We ran r2SCAN meta-GGA on orthorhombic Co2VScSb2 in Pmn2_1 and found that its electron–LO-phonon coupling constant αe is 0.469, its polaronic binding energy of a conduction electron is 17 meV, its m*_pol (electron) is 1.8 mₑ, its hole Fröhlich parameter αh is 0.473, its binding energy of the hole polaron is 16 meV and its mean longitudinal optical phonon energy is 35 meV.

When Mo2Si4O7(PO4)4 in P-1 is calculated with r2SCAN+U, the O 2p orbital occupancy per atom is 5.0 and the occupied O 2p band center relative to the valence band maximum is -4.21 eV.

When tetragonal Mn4N3 in I4/mmm is calculated with PBEsol+DMFT at 600 K, the relative DMFT spectral weight of the magnetic ions at the poorer gap edge (taken as 0 for no gap or a gap set by a wide band) is 0.00 % and the mean persistent Mn moment (DMFT) is 3.99 μ_B.

In the lab, Ga5Y3O12 (Ia-3d) shows an electronic permittivity of 3.72 (garnet). We ran r2SCAN meta-GGA on cubic Ga5Y3O12 in Ia-3d and found that its average high-frequency dielectric constant ε∞ is 3.84.

When orthorhombic NiPrGe in Pnma is calculated with r2SCAN meta-GGA, the density is 7.77 g/cm3 and the density of states at the Fermi level is 0.901 per eV per atom.

We ran HSE06 hybrid DFT on triclinic VNb2Se6 in P-1 and found that its calculated minimum direct band gap is 0.29 eV.

When monoclinic Al4In2AsP3Sb2 in C2 is calculated with PET-OMat-S+D3(BJ) (machine-learned potential), the lowest optical phonon frequency at Γ (imaginary shown as negative) is 38.35 cm^-1.

We ran r2SCAN meta-GGA on hexagonal Pd6Ba2P3 in P-62m and found that its mean Bader effective charge QB of Ba is 1.30 e, its mean Bader effective charge QB of Pd is -0.20 e and its mean Bader effective charge QB of P is -0.47 e.